Computed values

Formula, Symmetry, Method, Volume-specific absorption cross-section σ_abs/V of a small sphere in H₂O (400–700 nm) [μm²/μm³], Volume-specific absorption cross-section σ_abs/V of a small sphere in H₂O (700–1350 nm) [μm²/μm³]
tetragonal Bi₂Zr, #140, r2SCAN+rVV10, 9.5, 3.1
Ta2Mo2C3, C2/m, r2SCAN, 12, 4.3
Pt6AgAuB2, P6/mmm, r2SCAN, 20, 3.8
orthorhombic CaPdPtSr, #38, r2SCAN, 19, 6.2
monoclinic Au₂In₅Y₄, #10, r2SCAN, 18, 5.9
Y2Al3Si2, C2/m, r2SCAN, 11, 4.2
La2ZnP4, P-4m2, r2SCAN, 14, 9.3
SrNiPdGa2, I-4m2, r2SCAN, 28, 6.4
hexagonal GeSb₃Ti₅, #193, r2SCAN, 15, 5.8
Ca2CuAu4Al3, P-4m2, r2SCAN, 26, 3.5
CaBi, C2/m, r2SCAN+rVV10, 11, 3.9
orthorhombic Au₆Ca₅, #71, r2SCAN, 28, 11
monoclinic Al₄Pd₂Sr₃, #12, r2SCAN, 30, 5.1
orthorhombic Ag₅SbY₆, #71, r2SCAN, 23, 8.0
Nb2Ni3Zn, Fmmm, r2SCAN, 9.4, 4.4
monoclinic AsBa₂GaN, #11, r2SCAN+rVV10, 11, 7.6
hexagonal N₂Ti₃Zn, #194, r2SCAN, 16, 4.5
tetragonal GaLa₂Rh₃Si₄, #115, r2SCAN, 18, 6.5
tetragonal AlAu₆Ge, #139, r2SCAN, 15, 4.1
CaAgAu, C2/m, r2SCAN, 30, 8.1
tetragonal AgMnSc₂, #123, r2SCAN, 25, 9.5
monoclinic C₃Mo₂ScTi, #8, r2SCAN, 14, 5.3
tetragonal Al₂Ni₉Zr, #123, r2SCAN, 14, 2.7
monoclinic AlRuTi₆, #12, r2SCAN, 12, 4.3
tetragonal AuGe₄Ir₃La₂, #115, r2SCAN, 20, 6.4
hexagonal C₂Hf₄InTe, #187, r2SCAN, 18, 5.7
monoclinic Ba₃Cu₄Si₂, #12, r2SCAN, 24, 6.0
rhombohedral Ga₆In₈Sn, #148, r2SCAN, 5.0, 1.3
NbV5W6, Immm, r2SCAN, 11, 4.6
hexagonal BaPbZn, #194, r2SCAN, 16, 4.3
tetragonal Al₆PtY, #123, r2SCAN, 12, 4.4
Pd8Au2Te, Immm, r2SCAN, 19, 4.4